[r2SCAN] CuNTi3 [Cmcm, No. 63]: quadrupole coupling size (N) = 0.128 MHz, highest NQR line (N) = 0.123 MHz
[r2SCAN+rVV10] Bi6Nd14O15 [Immm, No. 71] (remark: 4f moments left out): net magnetic moment = 0.00 μB/atom
[r2SCAN] hexagonal O4PSm (remark: signs depend on the cell's orientation): electrons' part of the Pockels coefficient (r41) = 0.00 pm/V
[r2SCAN] AlRu5Sc4 [P4/mmm, No. 123]: unscreened plasma energy of free electrons = 6.10 eV, least unscreened plasma energy over polarisations = 4.86 eV, lowest plasmon = 11.72 eV, sunlight absorbed by an opaque piece = 39 %, daylight through a 10 nm film = 39 %, width of hyperbolic range = 0.00 eV